Calculated properties

With r²SCAN, we obtain for orthorhombic scandium orthoniobate (ScNbO4) in Pnc2 (temp. 300 K) an a-axis lattice thermal conductivity of 8.5 W/(m·K), a κph ∥ b of 8.2 W/(m·K) and a lattice thermal conductivity κl in the c direction of 6.1 W/(m·K).

With r²SCAN+rVV10, we obtain for trigonal ordered ZnTe0.8Se0.2 in P3m1 (temp. 300 K) an a-axis lattice thermal conductivity of 11 W/(m·K), a κph ∥ b of 11 W/(m·K) and a lattice thermal conductivity κl in the c direction of 7.8 W/(m·K).

With r²SCAN+rVV10, we obtain for olivine-type Mn2Se4Sn (temp. 300 K) an a-axis lattice thermal conductivity of 0.86 W/(m·K), a κph ∥ b of 1.3 W/(m·K) and a lattice thermal conductivity κl in the c direction of 1.6 W/(m·K).

With r²SCAN+rVV10, we obtain for FeOCl-type zirconium nitride bromide (temp. 600 K) an a-axis lattice thermal conductivity of 5.8 W/(m·K), a κph ∥ b of 4.6 W/(m·K) and a lattice thermal conductivity κl in the c direction of 0.43 W/(m·K).